r2SCAN predicts that N2 Si5 Sr6 (Pmmn) has an E above hull of 47 meV atom⁻¹, a cohesive energy per atom of 4.10 eV atom⁻¹, a density of states at the Fermi level of 0.13 per eV per atom, a γ_band of 4.0 mJ/(mol K²) and a mass per unit volume of 3.60 g/cm^3.
r2SCAN predicts that Al2 Ir2 Si1 (P-3m1) has an E above hull of 60 meV atom⁻¹, a cohesive energy per atom of 6.02 eV atom⁻¹, a density of states at the Fermi level of 0.35 per eV per atom, a γ_band of 4.10 mJ/(mol K²), a mass per unit volume of 10.32 g/cm^3 and an E_form (SOC) of -0.787 eV atom⁻¹.
r2SCAN gives Pd1 Sr1 Zn2 (R-3m) an E above hull of 17 meV atom⁻¹, a cohesive energy per atom of 2.68 eV atom⁻¹, a density of states at the Fermi level of 0.45 per eV per atom, a γ_band of 4.24 mJ/(mol K²) and a mass per unit volume of 6.05 g/cm^3.
r2SCAN predicts that Ir1 Ni2 Ta2 (P4/mbm) has an E above hull of 21 meV atom⁻¹, a cohesive energy per atom of 6.93 eV atom⁻¹, a density of states at the Fermi level of 0.32 per eV per atom, a γ_band of 3.75 mJ/(mol K²), a mass per unit volume of 15.95 g/cm^3 and an E_form (SOC) of -0.468 eV atom⁻¹.
r2SCAN predicts that Au10 Ca1 In1 (Pmmm) has an E above hull of 54 meV atom⁻¹, a cohesive energy per atom of 3.45 eV atom⁻¹, a density of states at the Fermi level of 0.33 per eV per atom, a γ_band of 9.2 mJ/(mol K²), a mass per unit volume of 14.25 g/cm^3 and an E_form (SOC) of -0.225 eV atom⁻¹.
r2SCAN predicts that ScZr3C2 (P-3m1) has an E above hull of 98 meV atom⁻¹, a cohesive energy per atom of 6.69 eV atom⁻¹, a density of states at the Fermi level of 0.51 per eV per atom, a γ_band of 7.26 mJ/(mol K²) and a mass per unit volume of 5.39 g/cm^3.
r2SCAN gives Pt3 Tm5 (P6_3/mcm) (remark: 4f levels left out) an E above hull of 32 meV atom⁻¹, a density of states at the Fermi level of 0.80 per eV per atom, a γ_band of 15.04 mJ/(mol K²), a mass per unit volume of 13.24 g/cm^3 and an E_form (SOC) of -1.151 eV atom⁻¹.
r2SCAN predicts that Au1 Hf1 Zn2 (Cmcm) has an E above hull of 35 meV atom⁻¹, a cohesive energy per atom of 3.52 eV atom⁻¹, a density of states at the Fermi level of 0.57 per eV per atom, a γ_band of 5.40 mJ/(mol K²), a mass per unit volume of 12.49 g/cm^3 and an E_form (SOC) of -0.352 eV atom⁻¹.
r2SCAN gives Ni3 S8 (R-3) an E above hull of 55 meV atom⁻¹, a cohesive energy per atom of 3.71 eV atom⁻¹, a density of states at the Fermi level of 0.32 per eV per atom, a γ_band of 8.5 mJ/(mol K²) and a mass per unit volume of 4.03 g/cm^3.
r2SCAN predicts that HfNb6Mo2 (C2/m) has an E above hull of 13 meV atom⁻¹, a cohesive energy per atom of 6.30 eV atom⁻¹, a density of states at the Fermi level of 1.07 per eV per atom, a γ_band of 22.68 mJ/(mol K²), a mass per unit volume of 9.61 g/cm^3 and an E_form (SOC) of -0.055 eV atom⁻¹.
r2SCAN gives Ni1 Rh1 Y4 (C2/c) an E above hull of 68 meV atom⁻¹, a cohesive energy per atom of 4.83 eV atom⁻¹, a density of states at the Fermi level of 0.93 per eV per atom, a γ_band of 13.08 mJ/(mol K²) and a mass per unit volume of 5.74 g/cm^3.
r2SCAN gives V2CoPt2 (C2/m) an E above hull of 116 meV atom⁻¹, a cohesive energy per atom of 5.51 eV atom⁻¹, a density of states at the Fermi level of 0.68 per eV per atom, a γ_band of 7.95 mJ/(mol K²), a mass per unit volume of 13.33 g/cm^3 and an E_form (SOC) of -0.424 eV atom⁻¹.
r2SCAN predicts that Ag2 Ca5 Ge1 (I4/mcm) has an E above hull of 48 meV atom⁻¹, a cohesive energy per atom of 2.89 eV atom⁻¹, a density of states at the Fermi level of 0.40 per eV per atom, a γ_band of 7.52 mJ/(mol K²) and a mass per unit volume of 3.55 g/cm^3.
r2SCAN predicts that Y1 Zn2 Zr2 (Cmcm) has an E above hull of 48 meV atom⁻¹, a cohesive energy per atom of 3.92 eV atom⁻¹, a density of states at the Fermi level of 0.69 per eV per atom, a γ_band of 8.20 mJ/(mol K²) and a mass per unit volume of 6.40 g/cm^3.
r2SCAN gives Ga1 Ge3 La2 (Fmmm) an E above hull of 56 meV atom⁻¹, a cohesive energy per atom of 4.48 eV atom⁻¹, a density of states at the Fermi level of 0.45 per eV per atom, a γ_band of 6.30 mJ/(mol K²) and a mass per unit volume of 6.56 g/cm^3.
r2SCAN gives Al2 Ga3 (Fdd2) an E above hull of 121 meV atom⁻¹, a cohesive energy per atom of 3.02 eV atom⁻¹, a density of states at the Fermi level of 0.36 per eV per atom, a γ_band of 4.25 mJ/(mol K²) and a mass per unit volume of 5.01 g/cm^3.
r2SCAN predicts that LaY3 (Cmmm) has an E above hull of 59 meV atom⁻¹, a cohesive energy per atom of 4.01 eV atom⁻¹, a density of states at the Fermi level of 1.33 per eV per atom, a γ_band of 12.52 mJ/(mol K²) and a mass per unit volume of 4.89 g/cm^3.
r2SCAN gives In3 Nb12 Ni1 (Pmmm) an E above hull of 55 meV atom⁻¹, a cohesive energy per atom of 5.61 eV atom⁻¹, a density of states at the Fermi level of 1.10 per eV per atom, a γ_band of 41.4 mJ/(mol K²) and a mass per unit volume of 8.70 g/cm^3.
r2SCAN predicts that Au3 Si1 Y2 (Fmmm) has an E above hull of 54 meV atom⁻¹, a cohesive energy per atom of 4.73 eV atom⁻¹, a density of states at the Fermi level of 0.58 per eV per atom, a γ_band of 8.16 mJ/(mol K²), a mass per unit volume of 10.47 g/cm^3 and an E_form (SOC) of -0.897 eV atom⁻¹.
r²SCAN+rVV10 gives Se1 Sn2 Te1 (R3m) an E above hull of 86 meV atom⁻¹, a cohesive energy per atom of 3.33 eV atom⁻¹, a density of states at the Fermi level of 0.05 per eV per atom, a γ_band of 0.48 mJ/(mol K²), a mass per unit volume of 5.90 g/cm^3 and an E_form (SOC) of -0.286 eV atom⁻¹.
r2SCAN predicts that Au4SnSb (C2/m) has an E above hull of 73 meV atom⁻¹, a cohesive energy per atom of 3.23 eV atom⁻¹, a density of states at the Fermi level of 0.37 per eV per atom, a γ_band of 5.28 mJ/(mol K²), a mass per unit volume of 13.45 g/cm^3 and an E_form (SOC) of 0.022 eV atom⁻¹.
r2SCAN predicts that YbAl2Si2O8 (P-3c1) has an E above hull of 5 meV atom⁻¹, a cohesive energy per atom of 6.38 eV atom⁻¹, a density of states at the Fermi level of 0.14 per eV per atom, a γ_band of 4.4 mJ/(mol K²), a mass per unit volume of 4.04 g/cm^3 and an E_form (SOC) of -3.195 eV atom⁻¹.
r2SCAN gives Au1 Nb2 Ti1 (P4mm) an E above hull of 67 meV atom⁻¹, a cohesive energy per atom of 5.42 eV atom⁻¹, a density of states at the Fermi level of 0.89 per eV per atom, a γ_band of 8.40 mJ/(mol K²), a mass per unit volume of 10.24 g/cm^3 and an E_form (SOC) of -0.201 eV atom⁻¹.
r2SCAN predicts that Ba6RhPd3 (P21/c) has an E above hull of 52 meV atom⁻¹, a cohesive energy per atom of 3.39 eV atom⁻¹, a density of states at the Fermi level of 0.60 per eV per atom, a γ_band of 14.2 mJ/(mol K²) and a mass per unit volume of 5.60 g/cm^3.
r2SCAN predicts that Sr3Al2Si2 (Immm) has an E above hull of 0.0 meV atom⁻¹, a cohesive energy per atom of 3.61 eV atom⁻¹, a density of states at the Fermi level of 0.27 per eV per atom, a γ_band of 4.48 mJ/(mol K²) and a mass per unit volume of 3.16 g/cm^3.
r²SCAN+rVV10 gives Ba2 In1 N1 (Cmcm) an E above hull of 82 meV atom⁻¹, a cohesive energy per atom of 3.57 eV atom⁻¹, a density of states at the Fermi level of 0.42 per eV per atom, a γ_band of 4.00 mJ/(mol K²) and a mass per unit volume of 5.68 g/cm^3.
r2SCAN predicts that Mg1 Mn1 Zn6 (Pmm2) has an E above hull of 52 meV atom⁻¹, a cohesive energy per atom of 1.78 eV atom⁻¹, a density of states at the Fermi level of 0.28 per eV per atom, a γ_band of 5.20 mJ/(mol K²) and a mass per unit volume of 6.60 g/cm^3.
r2SCAN gives Bi6RuO12 (P-1) an E above hull of 25 meV atom⁻¹, a cohesive energy per atom of 4.06 eV atom⁻¹, a density of states at the Fermi level of 0.17 per eV per atom, a γ_band of 7.6 mJ/(mol K²), a mass per unit volume of 9.02 g/cm^3 and an E_form (SOC) of -1.067 eV atom⁻¹.
r2SCAN predicts that Cu1 Pr1 Sn2 (Cmcm) (remark: 4f levels left out) has an E above hull of 24 meV atom⁻¹, a density of states at the Fermi level of 0.19 per eV per atom, a γ_band of 1.76 mJ/(mol K²), a mass per unit volume of 7.68 g/cm^3 and an E_form (SOC) of -0.536 eV atom⁻¹.
r2SCAN predicts that MnRhPtZn (F-43m) has an E above hull of 14 meV atom⁻¹, a cohesive energy per atom of 4.54 eV atom⁻¹, a density of states at the Fermi level of 0.37 per eV per atom, a γ_band of 3.48 mJ/(mol K²), a mass per unit volume of 12.4 g/cm^3 and an E_form (SOC) of -0.573 eV atom⁻¹.
r2SCAN predicts that Ca2 La1 Rh9 (R-3m) has an E above hull of 17 meV atom⁻¹, a cohesive energy per atom of 5.15 eV atom⁻¹, a density of states at the Fermi level of 0.94 per eV per atom, a γ_band of 26.6 mJ/(mol K²) and a mass per unit volume of 9.07 g/cm^3.
r2SCAN gives Ge2 La1 (Cmmm) an E above hull of 51 meV atom⁻¹, a cohesive energy per atom of 4.61 eV atom⁻¹, a density of states at the Fermi level of 0.53 per eV per atom, a γ_band of 3.75 mJ/(mol K²) and a mass per unit volume of 6.50 g/cm^3. In experiments on Ge2 La1 (phase not stated), the Sommerfeld coefficient is 3.9 mJ/(mol K²) (specific heat). In experiments on Ge2 La1 (α-ThSi2 type, I41/amd), the density is 7.059 g/cm³ (pycnometric).